First-principles data

orthorhombic MoW3Pt8 (No. 71) | DFT-PBEsol | cell volume 363.2 Å³ | number of formula units Z 2 | volume per atom 15.13 Å³
tetragonal Li5Nd3C2 (No. 123) | r2SCAN+rVV10 | unit cell volume 233.6 Å³ | number of atoms in the cell 10